DFT results

## trigonal NiHgSrF₆ (space group #163)
r²SCAN+U results
site-projected magnetic moment of Ni: 1.75 Bohr magnetons